{"compound": "La2Mg4RhIr", "space_group": "No. 38", "method": "r2SCAN meta-GGA", "partial DOS of La 5d states at E_F per eV and La atom": 1.07, "partial DOS of La 4f states at E_F per eV and La atom": 0.12, "partial DOS of Rh 4d states at E_F per eV and Rh atom": 0.41, "partial DOS of Ir 5d states at E_F per eV and Ir atom": 0.45}
{"compound": "SbS2", "space_group": "No. 12", "system": "-0.5% (001) biaxial strain", "method": "DFT-LDA", "mean atomic volume [Å³ per atom]": 22}
{"compound": "GdAl23GeSi5O48", "space_group": "Pm", "method": "r2SCAN meta-GGA", "mean atomic volume [Å³ per atom]": 10}
{"compound": "MgBe2H6", "space_group": "Ibam", "method": "r2SCAN+rVV10", "mean atomic volume [Å³ per atom]": 9}
{"compound": "HoAu4", "space_group": "No. 87", "method": "r2SCAN meta-GGA", "color coordinate L*": 81, "redness (a*)": -2, "color parameter b*": 3, "C* value in CIELAB color space": 4}
{"compound": "Zn3Al2Te6", "space_group": "No. 146", "system": "(10-17) slab", "method": "r2SCAN+rVV10", "surface formation energy [J m⁻²]": 0.5}
{"compound": "Rb2AgHoF6", "space_group": "P4/mmm", "method": "DFT (PBEsol)", "volumetric mass density [g/cm³]": 4.910, "mean NN distance [Å]": 2.332, "a [Å]": 4.437, "c-axis length [Å]": 9.584}
{"compound": "Bi2Si2O7", "space_group": "No. 12", "system": "electrons", "method": "r2SCAN with spin–orbit coupling", "(S²σ/τ)_max at room temperature [×10¹⁰ W/(m K² s)]": 3.9, "(S²σ/τ)_max at T = 600 K [×10¹⁰ W/(m K² s)]": 11, "(S²σ/τ)_max at T = 900 K [×10¹⁰ W/(m K² s)]": 18}
{"compound": "Zr3O3N2", "space_group": "No. 2", "method": "r2SCAN meta-GGA", "mean atomic volume [Å³ per atom]": 14}
{"compound": "Na3Li4Sn2", "space_group": "No. 164", "method": "r2SCAN meta-GGA", "EFG tensor eigenvalue V_zz for Sn [×10²¹ V/m²]": -0.60, "(V_xx − V_yy)/V_zz at the Sn site": 0.00}
{"compound": "AgAl(S0.375Se0.625)2", "space_group": "No. 122", "system": "random alloy", "method": "r2SCAN meta-GGA", "mean atomic volume [Å³ per atom]": 23}
{"compound": "NbMo7", "space_group": "No. 123", "method": "r2SCAN meta-GGA", "EFG tensor eigenvalue V_zz for Nb [×10²¹ V/m²]": 0.37, "(V_xx − V_yy)/V_zz at the Nb site": 0.00, "magnitude of e²qQ/h at the Nb site [MHz]": 2.89, "highest nuclear quadrupole resonance frequency of niobium [MHz]": 0.482}
{"compound": "silver tetrafluoroaurate", "space_group": "No. 140", "method": "r2SCAN with spin–orbit coupling", "remark": "The undoped crystal's own electrons and holes change the coefficient by 10 μV/K or more up to 10¹⁹ per cm³ at 900 K, and the second set's often at heavier doping and lower temperature too. Those values hang on the gap, and on giving electrons and holes the same relaxation time. r2SCAN usually makes a gap too narrow. HSE06 gives these bands a gap of 2.66 eV; The holes are so heavy that they may hop rather than move in bands, which the calculation assumes", "σ/τ (undoped, 600 K) [×10¹⁸ per Ω m s]": 6.7e-05, "σ/τ (undoped, 900 K) [×10¹⁸ per Ω m s]": 0.0061}
{"compound": "tetragonal potassium tetrahydroborate", "experiment": "KBH4 (Fm-3m): formation enthalpy -227.4 kJ/mol, or -0.3928 eV/atom (298 K)", "method": "SG4", "enthalpy of formation [eV/atom]": -0.3}
{"compound": "iridium pentafluoride", "space_group": "No. 15", "method": "r2SCAN+rVV10", "spacing between the uppermost valence band and the next one of like spin [eV]": 0.00}
{"compound": "CaCu2Al3", "space_group": "No. 63", "method": "r2SCAN meta-GGA", "occupation n_3d per Cu atom": 9.7, "centre of gravity of the occupied Cu 3d states with respect to the Fermi energy [eV]": -3.92, "occupation n_3p per Al atom": 2.7, "centre of gravity of the occupied Al 3p states with respect to the Fermi energy [eV]": -3.25}
{"compound": "Rb3LuBr6", "space_group": "No. 148", "method": "MS1", "enthalpy of formation [eV/atom]": -2.0}
{"compound": "Cr3Si-type Mo3Al", "system": "-2% [111] uniaxial strain", "method": "PBEsol+DMFT", "highest long-lived on-site d-electron moment in the paramagnetic (PM) phase [μ_B]": 0.000, "maximum instantaneous local moment of a d shell [μ_B]": 1.754, "mass enhancement factor": 1.103}
{"compound": "C10H18N4O3", "space_group": "No. 63", "method": "r2SCAN with spin–orbit coupling", "E_g (r2SCAN+SOC) [eV]": 2.72}
{"compound": "LaNiP", "space_group": "P63/mmc", "system": "(10-10) surface, ending in Ni (out of NiP) over P (out of NiP) and 2 La", "method": "r2SCAN meta-GGA", "vacuum work function [eV]": 3.4}
{"compound": "LiRhO2", "space_group": "Fd-3m", "system": "electrons", "method": "r2SCAN with spin–orbit coupling", "Seebeck coefficient S at T = 600 K and doping concentration 1e+18 cm⁻³ [μV/K]": -749, "Seebeck coefficient S at T = 600 K and doping concentration 1e+19 cm⁻³ [μV/K]": -551, "Seebeck coefficient S at T = 600 K and doping concentration 1e+20 cm⁻³ [μV/K]": -354, "Seebeck coefficient S at T = 600 K and doping concentration 1e+21 cm⁻³ [μV/K]": -168}
{"compound": "ordered Hg0.5Zn0.5S", "space_group": "No. 26", "system": "at T = 300 K", "method": "r2SCAN meta-GGA", "phononic part of the thermal conductivity for heat flow along the crystallographic a axis [W/(m K)]": 2.7, "b-direction phonon thermal conductivity k_ph [W/(m K)]": 1.0, "κ_L along c [W/(m K)]": 1.5}
{"compound": "Na2SiMoN4", "space_group": "No. 82", "system": "at the lattice parameters of Na2GeMoN4", "method": "r2SCAN-L", "electron effective mass m* [mₑ]": 1.55}
{"compound": "Sr6Bi2AsN", "space_group": "No. 14", "method": "r2SCAN+rVV10", "ΔE_hull [meV per atom]": 50, "cohesion energy [eV/atom]": 3.59, "volumetric mass density [g/cm³]": 5.18, "formation energy with SOC [eV/atom]": -1.111}